Simulation summary

* Y2CrB6 in Pbam: r²SCAN E_hull 35 meV atom⁻¹, atomization energy per atom 6.07 eV atom⁻¹, density of states at the Fermi level 0.23 per eV per atom, γ_bare 4.95 mJ/(mol K²), ρ_calc 5.11 g/cc
* NbCoAl2 in P4/mmm: r²SCAN E_hull 27 meV atom⁻¹, atomization energy per atom 5.05 eV atom⁻¹, density of states at the Fermi level 0.39 per eV per atom, γ_bare 3.68 mJ/(mol K²), ρ_calc 6.10 g/cc
* Fe2Ni9Zn in P4/mmm: r²SCAN E_hull 0.0 meV atom⁻¹, atomization energy per atom 4.52 eV atom⁻¹, density of states at the Fermi level 0.46 per eV per atom, γ_bare 13.1 mJ/(mol K²), ρ_calc 8.97 g/cc
* YZrN2 in R-3m: r²SCAN E_hull 0.0 meV atom⁻¹, atomization energy per atom 6.82 eV atom⁻¹, density of states at the Fermi level 0.23 per eV per atom, γ_bare 2.20 mJ/(mol K²), ρ_calc 6.57 g/cc
* PdPt6Cu in P4/mmm: r²SCAN E_hull 0.0 meV atom⁻¹, atomization energy per atom 5.35 eV atom⁻¹, density of states at the Fermi level 1.02 per eV per atom, γ_bare 19.12 mJ/(mol K²), ρ_calc 18.82 g/cc, formation energy with SOC -0.083 eV atom⁻¹
* Ti5PdPt2 in P-4m2: r²SCAN E_hull 0.0 meV atom⁻¹, atomization energy per atom 5.62 eV atom⁻¹, density of states at the Fermi level 0.74 per eV per atom, γ_bare 14.00 mJ/(mol K²), ρ_calc 9.79 g/cc, formation energy with SOC -0.760 eV atom⁻¹
* LaGa2Ge2 in P-3m1: r²SCAN E_hull 38 meV atom⁻¹, atomization energy per atom 3.97 eV atom⁻¹, density of states at the Fermi level 0.34 per eV per atom, γ_bare 4.00 mJ/(mol K²), ρ_calc 6.17 g/cc
* Pd2Se3 in R-3c: r²SCAN E_hull 56 meV atom⁻¹, atomization energy per atom 3.45 eV atom⁻¹, density of states at the Fermi level 0.46 per eV per atom, γ_bare 5.40 mJ/(mol K²), ρ_calc 7.31 g/cc